Calculated properties

compound  space group  system  method  remark  result  lab value
C15 LaMg$_2$  -  -  GGA-PBE  -  density of states within about 0.2 eV of the Fermi level 0.958 states/eV per atom  -
Os  P63/mmc  -  PBEsol+SOC  -  density of states within about 0.2 eV of the Fermi level 0.608 states/eV per atom; mean Fermi velocity 7.563 10⁵ m/s  -
fluorite-type platinum dialuminide  Fm$\bar{3}$m  -  PBEsol+SOC  -  density of states within about 0.2 eV of the Fermi level 0.390 states/eV per atom; mean Fermi velocity 9.536 10⁵ m/s  -
Nb2AlC MAX phase  P63/mmc  -1.5% biaxial strain in the (10-10) plane  GGA-PBE  -  density of states within about 0.2 eV of the Fermi level 0.391 states/eV per atom  -
Cu  Fm-3m  -  RPBE  -  density of states within about 0.2 eV of the Fermi level 0.299 states/eV per atom; mean Fermi velocity 11.19 10⁵ m/s; Drude plasma energy (mean over directions) 8.949 eV; resistivity times mean free path, ρλ (mean over directions) 6.928 10⁻¹⁶ Ω m²  plasma energy 9 eV (approximate, Drude plasma energy)
metallic rhodium  -  (1 1 1) surface, 15.3-Å-thick slab  revPBE  doubtful: the k-mesh, or the interpolation on it, may be too coarse  density of states within about 0.2 eV of the Fermi level 1.403 states/eV per atom  -
Ag  Fm-3m  -1% biaxial strain in the (001) plane  PBE+D3(BJ)  -  density of states within about 0.2 eV of the Fermi level 0.263 states/eV per atom; mean Fermi velocity 14.21 10⁵ m/s; Drude plasma energy (mean over directions) 9.208 eV; Drude plasma energy (in the basal plane) 9.205 eV; Drude plasma energy (along c) 9.212 eV; resistivity times mean free path, ρλ (mean over directions) 8.402 10⁻¹⁶ Ω m²  unstrained Ag (Fm-3m): plasma energy 9.2 eV (optical constants), plasma energy 9 eV (approximate, Drude plasma energy)
AuAg2In  P-3m1  -  GGA-PBEsol  doubtful  density of states within about 0.2 eV of the Fermi level 0.348 states/eV per atom; mean Fermi velocity 8.855 10⁵ m/s  -
NbZrN2  P-6m2  -  GGA-PBE  -  density of states within about 0.2 eV of the Fermi level 0.391 states/eV per atom  -
NiAs-type SnCu  P63/mmc  -  r²SCAN  -  density of states within about 0.2 eV of the Fermi level 0.316 states/eV per atom; mean Fermi velocity 11.95 10⁵ m/s  -
MgCu2Ge  Fm-3m  on the lattice of LiCu2Ge  AM05  -  density of states within about 0.2 eV of the Fermi level 0.197 states/eV per atom; mean Fermi velocity 7.111 10⁵ m/s  -
nickeline (nickel arsenide)  -  -0.75% axial strain in the [0001] direction  GGA-PBEsol  -  density of states within about 0.2 eV of the Fermi level 0.565 states/eV per atom; mean Fermi velocity 5.666 10⁵ m/s; Drude plasma energy (mean over directions) 6.564 eV; Drude plasma energy (in the basal plane) 6.553 eV; Drude plasma energy (along c) 6.585 eV; resistivity times mean free path, ρλ (mean over directions) 7.904 10⁻¹⁶ Ω m²  -
TiP-type zirconium monoarsenide  -  at p = 16 GPa  vdW-DF-cx  -  density of states within about 0.2 eV of the Fermi level 0.270 states/eV per atom  -
diyttrium carbide  R$\bar{3}$m  -  DFT-LDA  -  density of states within about 0.2 eV of the Fermi level 0.946 states/eV per atom; mean Fermi velocity 2.299 10⁵ m/s  -
Ta-Mo compound TaMo  R$\bar{3}$m  -  GGA-PBE  -  density of states within about 0.2 eV of the Fermi level 0.924 states/eV per atom; mean Fermi velocity 5.776 10⁵ m/s  -
NbAlC (niobium aluminum carbide)  P4/nmm  -  r²SCAN+SOC  -  density of states within about 0.2 eV of the Fermi level 0.446 states/eV per atom  -
Mo-Ru-Ni-Al compound MoRuNiAl  P4mm  in the unit cell of TaRuNiAl  DFT-LDA  -  density of states within about 0.2 eV of the Fermi level 1.220 states/eV per atom; mean Fermi velocity 2.444 10⁵ m/s  -
GeBiSbSe4  -  sheet, two layers, parallel, Se over a deeper Se  rev-vdW-DF2  -  density of states within about 0.2 eV of the Fermi level 0.120 states/eV per atom  -
NaZnSb  P4/nmm  -  DFT-LDA  -  density of states within about 0.2 eV of the Fermi level 0.105 states/eV per atom  -
aluminum  -  -  MS2  -  density of states within about 0.2 eV of the Fermi level 0.385 states/eV per atom; mean Fermi velocity 15.07 10⁵ m/s  -
AlB2-type NbB2  P6/mmm  at 4 GPa  GGA-PBEsol  -  density of states within about 0.2 eV of the Fermi level 0.333 states/eV per atom; mean Fermi velocity 8.364 10⁵ m/s; Drude plasma energy (mean over directions) 8.611 eV; Drude plasma energy (in the basal plane) 8.450 eV; Drude plasma energy (along c) 8.923 eV; resistivity times mean free path, ρλ (mean over directions) 5.982 10⁻¹⁶ Ω m²  -
Ga2PAs  R-3m  on the lattice of Al2PAs  vdW-DF  -  density of states within about 0.2 eV of the Fermi level 0.502 states/eV per atom; mean Fermi velocity 7.855 10⁵ m/s  -
TiAg3  P4/mmm  -  PBEsol+SOC  -  density of states within about 0.2 eV of the Fermi level 0.831 states/eV per atom; mean Fermi velocity 3.767 10⁵ m/s  -
rocksalt lanthanum phosphide  Fm$\bar{3}$m  at p = 2 GPa  BLYP  doubtful  density of states within about 0.2 eV of the Fermi level 0.064 states/eV per atom  -